According to r²SCAN+D3(BJ), Ge2S3H2 in R-3 has a calculated bandgap energy of 2.66 eV.